Within HSE06+D3(BJ), Si1 Te1 (Cmc2_1, orthorhombic) is found to have a lowest optical-branch frequency at the BZ center (negative for an imaginary mode) of 63.39 cm-1.

Within r²SCAN, B1 Pd6 Zn2 (Fm-3m, cubic) is found to have a K0 of 169 GPa.

Si1 W2 (Fddd, orthorhombic) was studied in r²SCAN, where its number of 5d electrons per tungsten atom in filled states equals 5.1, its EF-referenced center of mass of the occupied W 5d partial DOS equals -3.18 eV, its number of 3p electrons per silicon atom in filled states equals 2.8 and its EF-referenced center of mass of the occupied Si 3p partial DOS equals -5.49 eV.

CsRb2Tl3Cl6 (C2/m) was studied in r2SCAN+rVV10, where its ΔE_hull equals 34 meV/atom, its cohesive energy equals 3.17 eV per atom, its crystallographic density Dx equals 4.52 g/cm³ and its formation energy with SOC equals -1.679 eV per atom.

Ag3 Nb1 Se3 Te1 (R3m, rhombohedral) was studied in r²SCAN, where its CBM effective mass equals 1.18 m₀.

Within r2SCAN + spin-orbit coupling, Hf1 Mg1 Pt2 Sb2 (I-42d, tetragonal) (remark: The undoped crystal's own electrons and holes change the coefficient by 10 μV/K or more up to 10¹⁹ per cm³ at 300 K, up to 10¹⁹ at 600 K and up to 10²⁰ at 900 K, and the second set's often at heavier doping and lower temperature too. Those values hang on the gap, and on giving electrons and holes the same relaxation time. HSE06 gives these bands a gap of 0.07 eV) is found to have an intrinsic σ/τ at 300 K of 0.33 ×10¹⁸ per Ω m s, an intrinsic σ/τ at 600 K of 1.1 ×10¹⁸ per Ω m s and an intrinsic σ/τ at 900 K of 2.4 ×10¹⁸ per Ω m s.

Within r²SCAN, Ca1 Mg2 O4 Zn1 (Pmm2, orthorhombic) is found to have a crystallographic density Dx of 4.291 g/cm³, an average nearest-neighbor distance of 2.130 Å, a length of lattice vector a of 3.073 Å, a b lattice parameter of 4.424 Å, a cell length c of 6.208 Å and an average bond length from Ca to its 6 closest atoms of 2.266 Å.

Within r2SCAN+rVV10, Ag1 Ge1 In1 Se4 (I-4, tetragonal) (at 300 K) is found to have a phonon thermal conductivity along the a axis of 1.5 W m⁻¹ K⁻¹, a b-axis lattice thermal conductivity of 1.5 W m⁻¹ K⁻¹ and a κL along c of 1.9 W m⁻¹ K⁻¹.

Cd6 Zn1 (R-3, rhombohedral) was studied in SevenNet-l3i5 (machine-learned potential), where its Voigt–Reuss–Hill shear modulus equals 6.28 GPa, its Young's modulus (Voigt–Reuss–Hill average) equals 17.79 GPa, its C11 equals 69.19 GPa, its C12 equals 47.75 GPa, its C13 equals 28.88 GPa and its C33 equals 28.57 GPa.

Within r²SCAN, Np1 O12 Pt3 Rb2 (R-3m, rhombohedral) is found to have a nearest-neighbour bond length d(Pt–O) of 1.95 Å, a nearest-neighbour bond length d(Np–O) of 2.00 Å and a nearest-neighbour bond length d(Rb–O) of 2.99 Å.

Within r2SCAN + spin-orbit coupling, mobile electrons in Be1 P2 (C2/c, monoclinic) (remark: The undoped crystal's own electrons and holes change the coefficient by 10 μV/K or more up to 10¹⁸ per cm³ at 900 K, and the second set's often at heavier doping and lower temperature too. Those values hang on the gap, and on giving electrons and holes the same relaxation time. r2SCAN usually makes a gap too narrow. HSE06 gives these bands a gap of 1.53 eV) is found to have a thermoelectric power (TEP) at 300 K with doping of 1e+18 per cubic centimetre of -534 uV/K, a thermoelectric power (TEP) at 300 K with doping of 1e+19 per cubic centimetre of -337 uV/K, a thermoelectric power (TEP) at 300 K with doping of 1e+20 per cubic centimetre of -154 uV/K and a thermoelectric power (TEP) at 300 K with doping of 1e+21 per cubic centimetre of -52 uV/K.

Within r²SCAN, Co1 Mn2 Pt1 (P4/mmm, tetragonal) (remark: metallic, and in good metals electrons carry most of the heat) is found to have a B/G of 1.99, a longitudinal sound velocity vL of 5.24 km s⁻¹, a sound velocity vT (shear mode) of 2.87 km s⁻¹, a Debye-averaged speed of sound of 3.21 km s⁻¹, a characteristic Debye temperature Θ of 403 K and a minimum lattice thermal conductivity κ_min of 1.1 W m⁻¹ K⁻¹.